First-principles data

* LiCuC$_4$O$_4$ [I$\bar{4}$, No. 82]: DFT-r2SCAN density 2.24 g/cm³, cohesive energy 5.45 eV/atom
* LaYCF [P-3m1]: DFT-r2SCAN density 5.74 g/cm³, energy above competing phases 39 meV/atom, cohesive energy 5.87 eV/atom, states at Fermi level 0.39 per eV per atom
* CsCaBr$_2$Cl [P4/mmm, No. 123]: r2SCAN+rVV10 density 3.55 g/cm³, energy above competing phases 3 meV/atom, cohesive energy 3.85 eV/atom
* RbLiZrF6 [Immm]: DFT-r2SCAN density 3.62 g/cm³, energy above competing phases 45 meV/atom, cohesive energy 5.12 eV/atom
* KOs$_2$O$_6$ [P$\bar{1}$, No. 2]: DFT-r2SCAN density 7.70 g/cm³, energy above competing phases -22 meV/atom, cohesive energy 5.13 eV/atom, states at Fermi level 0.34 per eV per atom
* Bi$_2$SeS$_2$ [R$\bar{3}$m, No. 166]: r2SCAN+rVV10 density 6.86 g/cm³, energy above competing phases 42 meV/atom, cohesive energy 3.20 eV/atom
* CaRhIn$_5$ [P4/mmm, No. 123]: DFT-r2SCAN density 7.32 g/cm³, energy above competing phases 10 meV/atom, cohesive energy 3.26 eV/atom, states at Fermi level 0.33 per eV per atom
* CsTi$_4$Cu$_2$Bi$_2$ [P4/mmm, No. 123]: DFT-r2SCAN density 6.57 g/cm³, cohesive energy 3.70 eV/atom, states at Fermi level 0.54 per eV per atom
* CuMgI$_3$ [R$\bar{3}$m, No. 166]: r2SCAN+rVV10 density 5.01 g/cm³, energy above competing phases 7 meV/atom, cohesive energy 2.87 eV/atom
* TiW$_2$Ni$_2$Ir$_5$ [Amm2, No. 38]: DFT-r2SCAN density 17.79 g/cm³, cohesive energy 6.93 eV/atom, states at Fermi level 0.63 per eV per atom
* Hg$_2$FeWO$_6$ [C2/m, No. 12]: r2SCAN+U density 7.01 g/cm³, energy above competing phases 105 meV/atom
* Cd$_3$O$_2$Cl$_2$ [P2$_1$/c, No. 14]: DFT-r2SCAN density 5.64 g/cm³, energy above competing phases -5 meV/atom, cohesive energy 2.95 eV/atom